Computed values

Pmn21 Te2SO7(010) on Fd-3m Ge(100)
functional: r2SCAN+rVV10 with HSE06 band edges
valence-band offset (Te2SO7 minus Ge): -4.60 eV
conduction-band offset (Te2SO7 minus Ge): -0.441 eV

RbErO2(10-14) [R-3m]/La2SiO5(100) [P21/c]
functional: r2SCAN+rVV10 with HSE06 band edges
remark: 4f levels left out
valence-band offset (RbErO2 minus La2SiO5): 0.56 eV
conduction-band offset (RbErO2 minus La2SiO5): -0.59 eV

Gd2O3(110) [Ia-3]/Na2S(110) [Fm-3m]
functional: r2SCAN+rVV10 with HSE06 band edges
remark: 4f levels left out
valence-band offset (Gd2O3 minus Na2S): -0.69 eV
conduction-band offset (Gd2O3 minus Na2S): 1.12 eV

NaMgF3(010) [Pnma]/BiO2(100) [C2/c]
functional: r2SCAN+rVV10 with HSE06 band edges
valence-band offset (NaMgF3 minus BiO2): -2.65 eV
conduction-band offset (NaMgF3 minus BiO2): 4.65 eV

R-3c Al2O3(01-12) on P-3m1 SrZn2P2(0001), fit 2
functional: r2SCAN+rVV10 with HSE06 band edges
valence-band offset (Al2O3 minus SrZn2P2): -3.57 eV
conduction-band offset (Al2O3 minus SrZn2P2): 3.18 eV

CdZnTe2(001) [P-4m2] [zincblende (100)]/CdSnAs2(100) [I-42d], lattice match 3
functional: r2SCAN+rVV10 with HSE06 band edges
remark: not checked against measurements
valence-band offset (CdZnTe2 minus CdSnAs2): 0.01 eV
conduction-band offset (CdZnTe2 minus CdSnAs2): 1.35 eV

RbI(100) [Fm-3m]/ZnP2(001) [P43212]
functional: r2SCAN+rVV10 with HSE06 band edges
valence-band offset (RbI minus ZnP2): -2.32 eV
conduction-band offset (RbI minus ZnP2): 0.159 eV

MoS2(0001) [P63/mmc]/YSF(0001) [P63/mmc]
functional: r2SCAN+rVV10 with HSE06 band edges
valence-band offset (MoS2 minus YSF): 1.30 eV
conduction-band offset (MoS2 minus YSF): -0.789 eV